Computed values

Compound & Symmetry & Theory & Remark & Extinction coefficient at 589 nm \\
\hline
Bi$_{2}$OS$_{2}$ & Cmc2$_{1}$ & DFT-PBEsol & doubtful: two programs disagree under PBEsol & 0.920 \\